Calculated properties

With r²SCAN, we obtain for LiCd₂ in Immm a cell volume per atom of 19 Å3/atom.
With r²SCAN, we obtain for AgAlSiO₄ in I4̄ (at 600 K) an upper cut-off frequency enclosing 50% of the integrated spectral thermal conductivity κ(ω) of 108 cm-1 and an upper cut-off frequency enclosing 90% of the integrated spectral thermal conductivity κ(ω) of 426 cm-1.
With r²SCAN, we obtain for CaAg2RhF8 in P2/m a 11 component of the elastic stiffness tensor in Voigt notation of 31.8 GPa, a 12 component of the elastic stiffness tensor in Voigt notation of 39.1 GPa, a 13 component of the elastic stiffness tensor in Voigt notation of 24.9 GPa, a 22 component of the elastic stiffness tensor in Voigt notation of 120 GPa, a 23 component of the elastic stiffness tensor in Voigt notation of 43.0 GPa and a 33 component of the elastic stiffness tensor in Voigt notation of 80.9 GPa.
Calculations on Ni₅Zn₄Ga in P4/mmm with r²SCAN yield a CIELAB lightness L* of 79, an a* (CIELAB colour) of 0.00, a colour coordinate b* of 16 and a C*ab of 16.
With r2SCAN+U, we obtain for Li₆NpO₆ in R3̄m a hull distance of 0.0 meV/atom and a ρ of 4.24 g/cc.
Calculations on SrAu₂Ga in R3̄m with r²SCAN yield a magnitude of e²qQ/h at the Ga site of 33.1 MHz and a frequency of the uppermost Ga NQR line of 16.5 MHz.
Calculations on Na₅AmO₆ in C2/m with r²SCAN yield an average phonon frequency of the Na atoms of 210 cm-1, an average phonon frequency of the Am atoms of 176 cm-1 and an average phonon frequency of the O atoms of 390 cm-1.
With r²SCAN, we obtain for ZnCN₂ in I4̄2d an average phonon frequency of the Zn atoms of 176 cm-1, an average phonon frequency of the C atoms of 868 cm-1 and an average phonon frequency of the N atoms of 609 cm-1.
Calculations on AuSn3Te2 in I4/mmm with r2SCAN+rVV10 yield an optical dielectric constant (real part, 633 nm) of -8.2 and an optical dielectric constant (imaginary part, 633 nm) of 30.
With PET-OMAD-S (machine-learned potential), we obtain for Sc3Sb2S in Immm (on the lattice of Sc3As2S) (remark: without LO-TO splitting) a highest-frequency Γ mode without LO–TO splitting of 381 cm-1.
With PBEsol, we obtain for Ga3AlSb4 in P-4m2 a lowest optical phonon frequency at Γ (imaginary shown as negative) of 48.14 cm-1, a directionally averaged lattice thermal conductivity κL at 300 K of 28.59 W/mK, a κ_lat ⊥ c at 300 K of 28.52 W/mK and a Tr(κL)/3 at 300 K with zero isotopic mass variance of 29.21 W/mK.
Calculations on BaAg₂SiSeS₃ in P1 with HSE06 + spin-orbit coupling yield a relaxation-time-normalized electrical conductivity of the undoped crystal at 900 K of 4.5e-05 ×10¹⁸ per Ω m s.